C1 Co1 In1 Ni2 in P4/mmm, #123 by r²SCAN → 3d orbital population per Co atom (occupied states) 7.8, occupied Co 3d band centre relative to E_F -2.38 eV, 3d orbital population per Ni atom (occupied states) 8.8, occupied Ni 3d band centre relative to E_F -2.31 eV, 5s orbital population per In atom (occupied states) 1.2, occupied In 5s band centre relative to E_F -7.17 eV
Fe3 Mo6 N2 Ni1 in P2₁, #4, (201̄)-oriented surface by r²SCAN → γ_surf 2.77 J/m2